crystal & space group & case & theory & result \\
\hline
Tl2AgPdF6 & I4/m & - & DFT (r2SCAN) & mean atoms-in-molecules (AIM) basin volume for Tl 27.4 Å³; mean atoms-in-molecules (AIM) basin volume for Ag 15.7 Å³; mean atoms-in-molecules (AIM) basin volume for Pd 12.5 Å³; mean atoms-in-molecules (AIM) basin volume for F 13.3 Å³ \\
Mg2Pd3In & R-3m & - & MS-B86bl & calculated band gap 0.0 eV \\
LaCu$_2$Sb$_2$O$_4$S$_2$ & I4/mmm, no. 139 & 121Sb Mössbauer spectroscopy & r2SCAN+rVV10 & δ(Sb) relative to InSb -6.16 mm/s; Sb quadrupole interaction eQV_zz 7.13 mm/s; EFG tensor eigenvalue V$_{zz}$ for Sb -16.3 ×10²¹ V/m²; Sb quadrupolar asymmetry parameter η$_Q$ 0.00 \\
DyNi4Si & Cmmm & - & DFT (r2SCAN) & C$_{44}$ 63.5 GPa; C$_{55}$ 93.1 GPa; C$_{66}$ 66.7 GPa \\
O3-NaCrO2 & R-3m & at 600 K & r2SCAN+U & median speed of heat-carrying phonons along the lowest-κ direction 2.9 km s⁻¹; median τ of heat-carrying phonons along the direction of lowest κ 4.5 ps \\
calcium metaniobate & Pbam, no. 55 & electrons in the conduction band & HSE06+SOC & S at carrier concentration 1e+18 cm⁻³ and T = 300 K -494 uV/K; S at carrier concentration 1e+19 cm⁻³ and T = 300 K -298 uV/K; S at carrier concentration 1e+20 cm⁻³ and T = 300 K -126 uV/K; S at carrier concentration 1e+21 cm⁻³ and T = 300 K -35 uV/K \\
Tl$_2$SiO$_3$ & Cmc2$_1$, no. 36 & - & DFT (r2SCAN) & clamped-ion permittivity ε$_∞$ computed with the r2SCAN functional 4.55 \\
GeSc$_4$Se$_7$ & P$\bar{3}$m1, no. 164 & +2.25% [11$\bar{2}$0] uniaxial strain, lateral dimensions fixed & DFT (r2SCAN) & calculated band gap 1.3 eV \\